{"compound": "(NH4)2PO3F", "space_group": "Pna21", "method": "r2SCAN+rVV10", "cell volume (Z = 4) [Å³]": 527.4, "volume per atom [Å³]": 8.790}
{"compound": "BiSbSSe2", "space_group": "Cm", "method": "rev-vdW-DF2", "cell volume [Å³]": 543.6, "number of atoms in the cell": 20}
{"compound": "MgBeSnPbP4", "space_group": "I-4", "method": "mBEEF", "cell volume (Z = 2) [Å³]": 365.3}
{"compound": "SrCoSi", "space_group": "P4/nmm", "method": "r²SCAN", "cell volume [Å³]": 137.2, "number of atoms in the cell": 6}
{"compound": "GeCdZn5Se7", "space_group": "R3m", "method": "GGA-PBEsol", "cell volume (hexagonal axes, 42 atoms) [Å³]": 1013, "volume per atom [Å³]": 24.12}
{"compound": "CaCl2-type CaBr2", "space_group": "Pnnm", "method": "r2SCAN+rVV10", "cell volume [Å³]": 192.6, "number of formula units Z": 2}
{"compound": "Cu3Hg2Al3Te8", "space_group": "P-4", "method": "r²SCAN", "cell volume (Z = 1) [Å³]": 468.0}
{"compound": "Ag3AsS4", "space_group": "Pmn21", "method": "r2SCAN+rVV10", "cell volume [Å³]": 348.6, "number of formula units Z": 2, "volume per atom [Å³]": 21.79}